First-principles data

Formula, Space group, Theory, Remark, Net magnetic moment [μB per formula unit]
cubic BiNiSe, P2_13, r2SCAN+rVV10, the magnetic order is undecided, 0.11